DFT results

K2TbTmTe4 [P2/m] was studied in r2SCAN+rVV10, where its electron effective mass me* along the b direction equals 0.42 m₀, its electron effective mass at 2° from the a axis equals 0.44 m₀ and its electron effective mass at 2° from c* equals 0.77 m₀.